First-principles data

1. Mg3V2O8 [Cmce], +3.6% uniaxial strain along [001]: DFT-HSE06 theoretical energy band gap 4.95 eV; vs expt.: unstrained Mg3V2O8 (Cmce): optical gap = 3.85 eV (fundamental absorption boundary, optical absorption)
2. infinite-layer NiLaO2, -2.4% biaxial strain in the (001) plane, other dimensions held: HSEsol theoretical energy band gap 0.00 eV